Computed values

r²SCAN predicts that potassium europium double molybdate (space group P-1, triclinic) has a hole mass (at 3° from a) of 4.6 m_e, a hole mass (at 8° from the normal to the ac plane) of 14 m_e and a hole mass (at 4° from the normal to the ab plane) of 36 m_e.
HSE gives BeZnGe2As4 (space group I-4, tetragonal) (uniaxially strained by -1% along [110]) a theoretical smallest direct gap of 1.533 eV, an energy relative to the unstrained cell of 0.866 meV/atom and a uniaxial stress, positive in tension of -1.315 GPa.